Simulation summary

| Compound | Space group | Theory | Result |
|---|---|---|---|
| SrCaAuAg | F-43m | DFT-PBEsol | cell volume V 405.7 Å³; number of atoms in the cell 16; volume per atom 25.35 Å³ |
| Ti4AuInN2 | P-6m2 | PET-OMat-S (machine-learned potential) | cell volume V 112.5 Å³; number of formula units Z 1 |
| In2GaScTe6 | P-6m2 | DFT-PBEsol | unit-cell volume 322.5 Å³; number of formula units Z 1; volume per atom 32.25 Å³ |
| K5AuBi2 | R-3m | DFT-PBEsol | conventional cell volume (hexagonal axes, Z = 3) 904.4 Å³ |
| Al6N5Sb | Cm | DFT-r2SCAN | unit cell volume 306.1 Å³; number of atoms in the cell 24 |
| DyCu2Si2 | I4/mmm | SevenNet-l3i5 (machine-learned potential) | volume of the unit cell 157.4 Å³; number of formula units Z 2 |
| NbW2Al | P4/mmm | DFT-r2SCAN | cell volume V 64.33 Å³; number of formula units Z 1 |
| cubic PbZrO3 | Pm-3m | DFT-PBEsol | cell volume 71.02 Å³; number of formula units Z 1 |